1. intermetallic V4WMo4 in I4/mmm, tetragonal: DFT (r2SCAN) plasma frequency 6.67 eV, rms Fermi velocity 6.18 ×10⁵ m/s, resistivity times mean free path 7.29 ×10⁻¹⁶ Ω m², lowest plasma frequency 6.30 eV, highest plasma frequency 7.36 eV, resistivity times mean free path along best axis 6.19 ×10⁻¹⁶ Ω m²
2. ordered RhSn0.75Si0.25 in Pm, monoclinic: DFT (r2SCAN) plasma frequency 4.70 eV, rms Fermi velocity 6.27 ×10⁵ m/s, resistivity times mean free path 14.8 ×10⁻¹⁶ Ω m², lowest plasma frequency 2.53 eV, highest plasma frequency 5.93 eV, resistivity times mean free path along best axis 9.28 ×10⁻¹⁶ Ω m²
3. intermetallic CaMgNi in P-62m, hexagonal: DFT (r2SCAN) plasma frequency 3.93 eV, rms Fermi velocity 5.48 ×10⁵ m/s, resistivity times mean free path 18.3 ×10⁻¹⁶ Ω m², lowest plasma frequency 3.71 eV, highest plasma frequency 4.04 eV, resistivity times mean free path along best axis 17.7 ×10⁻¹⁶ Ω m²
4. intermetallic Y4NiRh2 in R-3m, rhombohedral: DFT (r2SCAN) plasma frequency 3.99 eV, rms Fermi velocity 5.42 ×10⁵ m/s, resistivity times mean free path 17.1 ×10⁻¹⁶ Ω m², lowest plasma frequency 3.85 eV, highest plasma frequency 4.06 eV, resistivity times mean free path along best axis 16.7 ×10⁻¹⁶ Ω m²